Simulation summary

[r2SCAN+rVV10] orthorhombic C6H8BKN4 (Cmc2_1): vibrational entropy (50 K) = 30 J/(mol K), vibrational entropy (100 K) = 78 J/(mol K), vibrational entropy (200 K) = 156 J/(mol K), vibrational entropy (298 K) = 218 J/(mol K), vibrational entropy (600 K) = 394 J/(mol K), vibrational entropy (1000 K) = 576 J/(mol K)
[r2SCAN+U] monoclinic MgNiSi2O6 (C2/c): vibrational entropy (50 K) = 3 J/(mol K), vibrational entropy (100 K) = 21 J/(mol K), vibrational entropy (200 K) = 79 J/(mol K), vibrational entropy (298 K) = 135 J/(mol K), vibrational entropy (600 K) = 270 J/(mol K), vibrational entropy (1000 K) = 387 J/(mol K)
[r2SCAN meta-GGA] monoclinic gallium titanium oxide Ga4TiO8 (C2/m): vibrational entropy (50 K) = 9 J/(mol K), vibrational entropy (100 K) = 46 J/(mol K), vibrational entropy (200 K) = 136 J/(mol K), vibrational entropy (298 K) = 221 J/(mol K), vibrational entropy (600 K) = 411 J/(mol K), vibrational entropy (1000 K) = 567 J/(mol K)
[r2SCAN+U] norrishite (KLiMn2Si4O12): vibrational entropy (50 K) = 18 J/(mol K), vibrational entropy (100 K) = 72 J/(mol K), vibrational entropy (200 K) = 200 J/(mol K), vibrational entropy (298 K) = 316 J/(mol K), vibrational entropy (600 K) = 588 J/(mol K), vibrational entropy (1000 K) = 822 J/(mol K)